When trigonal CeNa2P2 (P-3m1) is calculated with r2SCAN meta-GGA, the cell volume V is 119.1 Å³, the number of formula units Z is 1 and the volume per atom is 23.82 Å³.